Computed values

non-crystalline ZrO2–PbO–TiO2 (51 mol% ZrO2, 29 mol% PbO, 20 mol% TiO2) / r2SCAN+rVV10 (remark: a learned potential made the glass) / density: 6.083 g/cm³ / Young's modulus: 79.9 GPa / mean coordination of the cations: 5.82 / mean bond length: 2.187 Å / formation energy: -3.05 eV/atom